First-principles data

When electrons in PdAg2S (Cmcm) is calculated with HSE06 + spin-orbit coupling, the maximum S²σ/τ at 300 K is 1.2 ×10¹⁰ W/(m K² s), the maximum S²σ/τ at 600 K is 3.8 ×10¹⁰ W/(m K² s) and the maximum S²σ/τ at 900 K is 7.4 ×10¹⁰ W/(m K² s).
When SrCaAu2In2 (P-3m1) is calculated with OFR2, the N(E) within ~0.2 eV of E_F is 0.536 states/eV per atom.
When SrMgGe2O6 (C2/c) is calculated with DFT (r2SCAN), the Fröhlich polaron constant α of conduction electrons is 2.06, the E_b (electron polaron) is 127 meV, the polaronic electron mass is 0.59 m₀ and the mean LO phonon frequency ω_LO is 60 meV.
When rhombohedral LaCuO3 (ε_[11-20] = +1.2%, uniaxial) is calculated with DFT (r2SCAN), the lowest q = 0 optical phonon frequency ν_opt (minus sign if imaginary) is 69.82 cm⁻¹.
We ran r2SCAN+rVV10 on Sb3Te2Se2 (C2/m) and found that its Bader volume averaged over Sb sites is 25.2 Å3, its Bader volume averaged over Te sites is 39.2 Å3 and its Bader volume averaged over Se sites is 29.9 Å3.
We ran r2SCAN+rVV10 with HSE06 band edges on a Be vacancy defect in Ag2BeSnSe4 (I-42m) (in the growth limit that most favours this defect) and found that its formation energy in the 0 charge state with the Fermi level at the valence band maximum is 1.01 eV, its formation energy in the -1 charge state with the Fermi level at the valence band maximum is 1.14 eV and its formation energy in the -2 charge state with the Fermi level at the valence band maximum is 1.61 eV.
We ran r2SCAN+rVV10 shifted to the HSE06 gap on Rb4CdSb2 (R-3m) and found that its calculated offset of the absorption onset above the band gap is 0.61 eV, its direct-transition absorption onset at α = 10 × 10⁴ cm⁻¹ is 2.37 eV and its ideal PCE at 0.5 μm absorber thickness (direct transitions only) is 16.7 %.
We ran G0W0@r2SCAN on BiScS3 (R3c) (start: r²SCAN) and found that its min. E_g^dir (G0W0, r2SCAN start) is 2.67 eV and its lowest direct bandgap relative to the fundamental bandgap (one-shot GW from r2SCAN) is 0.02 eV.
When C18H16N2S2 (P21/c) is calculated with r2SCAN+rVV10, the C–H nearest-neighbor distance is 1.08 Å, the C–N nearest-neighbor distance is 1.34 Å, the smallest carbon–carbon separation d_min is 1.39 Å and the C–S nearest-neighbor distance is 1.75 Å.
When GaAs5 (Pbam) is calculated with TASK, the calculated band-gap energy is 0.47 eV.
When TaMoB3 (Cmcm) is calculated with DFT (r2SCAN), the plasma energy is 5.30 eV, the square root of the mean-square Fermi velocity is 6.04 ×10⁵ m/s, the ρ_0λ product is 11.4 ×10⁻¹⁶ Ω m², the smallest principal plasma frequency is 3.40 eV, the maximum Drude plasma frequency is 6.13 eV and the ρ × λ (best axis) is 8.66 ×10⁻¹⁶ Ω m².
When SrCa(O2)2 (C2/m) is calculated with DFT (r2SCAN), the ε_∞ is 3.13, the vibrational part of the static dielectric constant is 8.25, the RI is 1.77, the birefringence is 0.151, the sub-bandgap reflectance is 0.077 and the electronic part of the polarisability (α_el) is 8.15 Å³ per formula unit.
When LiB(OH)4 (lithium tetrahydroxyborate) (Pbca) is calculated with DFT (r2SCAN), the calculated minimum vertical gap between the valence and conduction bands is 6.24 eV.
We ran r2SCAN+rVV10 on La2AsS (P4/mmm) and found that its DOS at E_F is 0.37 per eV per atom.
We ran DFT (r2SCAN) on YbIn2S4 (Cccm) and found that its 5d-projected electron count per Yb site in the occupied bands is 1.4, its 4f-projected electron count per Yb site in the occupied bands is 13.9, its barycentre of the filled part of the Yb 4f band referenced to the valence band edge E_v is -0.05 eV, its 5s-projected electron count per In site in the occupied bands is 0.9, its barycentre of the filled part of the In 5s band referenced to the valence band edge E_v is -7.78 eV and its 5p-projected electron count per In site in the occupied bands is 1.5.
When Na3Ge3TaSi2O14 (P321) is calculated with derived from HSE06, and from the study of self-trapping (r2SCAN, with the carrier's self-interaction removed), the calculated bandgap minus the depth of the self-trapped hole (STH) level is 1.52 eV.
When Cr6CN (P-1) is calculated with DFT (r2SCAN), the average Bader charge of Cr is 0.57 e, the average Bader charge of C is -1.76 e and the average Bader charge of N is -1.68 e.
When a-CoZrB (atomic ratio Co:Zr:B = 69:16:15) is calculated with DFT (r2SCAN) (remark: a learned potential made the glass), the mass density ρ_m is 8.019 g/cm³ and the per-atom formation energy is -0.083 eV/atom.
We ran DFT (r2SCAN) on SmZnPO (R-3m) and found that its Sm–O nearest-neighbor distance is 2.32 Å and its Zn–P nearest-neighbor distance is 2.38 Å.
When Ba2Y2Si2O9 (P2_1/c) is calculated with r2SCAN for the defects, against the other code's G0W0 band edges, the p-type doping limit above the G0W0 VBM is 3.04 eV.
We ran DFT (PBEsol) on MnPt3 (P6_3/mmc) and found that its elastic stiffness constant C33 is 368.2 GPa, its elastic stiffness constant C44 is 57.82 GPa, its Poisson's ratio ν_H in the Hill approximation is 0.341, its longitudinal sound speed in the polycrystalline material is 4.353 km s⁻¹, its transverse sound velocity v_t of the polycrystalline aggregate is 2.140 km s⁻¹ and its θ_D^el is 292.8 K.
When BaSrSi4 (Pnma) is calculated with DFT (r2SCAN), the average Bader charge of Ba is 1.32 e, the average Bader charge of Sr is 1.46 e and the average Bader charge of Si is -0.69 e.
When SrCa3Sn2 (Pmc21) is calculated with DFT (r2SCAN) (remark: signs depend on the cell's orientation), the piezoelectric stress coefficient e15 is 0.16 C/m², the piezoelectric stress coefficient e24 is -0.12 C/m², the piezoelectric stress coefficient e31 is 0.02 C/m², the piezoelectric stress coefficient e32 is -0.17 C/m² and the piezoelectric stress coefficient e33 is 0.15 C/m².
We ran DFT (r2SCAN) on Ti6BN3 (P2_1/m) and found that its ħω_p (intraband, unscreened) is 2.17 eV, its unscreened plasma energy (minimum over polarisation directions) is 1.37 eV, its lowest volume plasmon energy E_p is 15.91 eV, its solar absorptance of an opaque sample is 46 %, its luminous transmittance of a 10 nm thick film is 26 % and its energy width ΔE of the hyperbolic window is 0.00 eV.